Calculated properties

r2SCAN+rVV10 gives Ba$_{3}$LaP$_{3}$ (R3c, no. 161) a unit cell volume (hexagonal axes) of 1309 Å³, a number of atoms in the cell of 42 and a volume per atom of 31.16 Å³. PET-OMat-S (machine-learned potential) gives PdNi$_{4}$ (C2/m, no. 12) a unit cell volume (10 atoms) of 117.7 Å³. r2SCAN+D3(BJ) predicts that AlB3N4 (Imm2) has a unit cell volume of 321.8 Å³ and a number of formula units Z of 4. GFN1-xTB (tight binding) predicts that ordered In$_{0.75}$Ga$_{0.25}$N (Cm, no. 8) has a unit cell volume (16 atoms) of 258.0 Å³. r2SCAN meta-GGA gives D019 Ti$_{3}$Sn (P6$_{3}$/mmc, no. 194) a unit cell volume of 142.6 Å³ and a number of formula units Z of 2. r2SCAN meta-GGA predicts that La4O4(PO4)Cl (Pmn21) has a unit cell volume of 460.9 Å³ and a number of formula units Z of 2. SevenNet-l3i5 (machine-learned potential) predicts that Zr$_{2}$C (P$\bar{3}$m1, no. 164) has a unit cell volume (3 atoms) of 53.78 Å³ and a volume per atom of 17.93 Å³. r2SCAN meta-GGA gives Zn5Se4Te (I-4m2) a unit cell volume of 476.8 Å³, a number of atoms in the cell of 20 and a volume per atom of 23.84 Å³. r2SCAN+rVV10 predicts that Cs$_{3}$(PF$_{6}$)$_{2}$I (R$\bar{3}$c, no. 167) has a unit cell volume (hexagonal axes, 108 atoms) of 2231 Å³ and a volume per atom of 20.66 Å³. PW91 gives CaO a unit cell volume (Z = 4) of 112.7 Å³. r2SCAN+rVV10 gives BaSrErSbO6 (Cm) a unit cell volume (Z = 2) of 285.2 Å³. PET-OMat-S (machine-learned potential) predicts that Fe$_{7}$Co (Cmmm, no. 65) has a unit cell volume of 182.9 Å³ and a number of atoms in the cell of 16. GGA-PBE gives Li$_{4}$TeO$_{5}$ (P$\bar{1}$, no. 2) a unit cell volume of 191.0 Å³, a number of formula units Z of 2 and a volume per atom of 9.550 Å³. rev-vdW-DF2 gives Sn$_{2}$SSe (Pmn2$_{1}$, no. 31) a unit cell volume of 208.5 Å³ and a number of formula units Z of 2. rev-vdW-DF2 predicts that InAlNBr (R3m) has a unit cell volume (hexagonal axes) of 254.8 Å³ and a number of atoms in the cell of 12. r2SCAN meta-GGA predicts that BaMn$_{2}$Ru$_{4}$O$_{11}$ (C2/c, no. 15) has a unit cell volume (72 atoms) of 810.7 Å³ and a volume per atom of 11.26 Å³. r2SCAN meta-GGA predicts that AgIrS$_{2}$ (P$\bar{3}$m1, no. 164) has a unit cell volume of 70.12 Å³ and a number of atoms in the cell of 4. r2SCAN meta-GGA predicts that Li3BrCl2 (Imm2) has a unit cell volume of 262.5 Å³ and a number of atoms in the cell of 12. r2SCAN meta-GGA predicts that AuIn$_{5}$S$_{4}$Se$_{4}$ (P$\bar{4}$2m, no. 111) has a unit cell volume of 377.7 Å³ and a number of atoms in the cell of 14. r2SCAN+rVV10 gives PbBi$_{2}$ZnTe$_{5}$ (R3m, no. 160) a unit cell volume (hexagonal axes) of 902.1 Å³ and a number of atoms in the cell of 27. r2SCAN meta-GGA gives CuIn$_{2}$ (Cmce, no. 64) a unit cell volume of 485.5 Å³ and a number of formula units Z of 8. r2SCAN meta-GGA predicts that ZnGa$_{2}$SiN$_{4}$ (Pc, no. 7) has a unit cell volume of 172.8 Å³, a number of atoms in the cell of 16 and a volume per atom of 10.80 Å³. r2SCAN+rVV10 predicts that O3-type NaCrS2 (R-3m) has a unit cell volume (hexagonal axes, 12 atoms) of 211.4 Å³. GGA-PBE predicts that ordered AlAs$_{0.5}$Sb$_{0.5}$ (Cm, no. 8) has a unit cell volume (8 atoms) of 213.9 Å³.